Simulation summary

Ni$_2$Rh$_3$ (C2/m, No. 12) | r²SCAN | total spin moment: 3.38 μB/formula unit
BiCrIrO$_6$ (P4$_2$nm, No. 102) | r2SCAN+U | total spin moment: 1.95 μB/formula unit
ZrNiCu$_2$ (I4/mmm, No. 139) | r²SCAN | total spin moment: 0.00 μB/formula unit
YbPd$_2$Ge$_2$ (I4/mmm, No. 139) | r²SCAN | total spin moment: 0.00 μB/formula unit
Sr$_2$MnI$_6$ (P-31m, No. 162) | r²SCAN (remark: another spin order may be lower) | total spin moment: 5.00 μB/formula unit
Ta2Te (P4/nmm) | vdW-DF3-opt2 | total spin moment: 0.00 μB/formula unit
CsK$_4$NaIn$_2$NHS$_5$ (P1, No. 1) | r2SCAN+rVV10 | total spin moment: 0.00 μB/formula unit
FeCoF$_4$ (Cmmm, No. 65) | GGA-PBE (remark: another spin order may be lower) | total spin moment: 1.31 μB/formula unit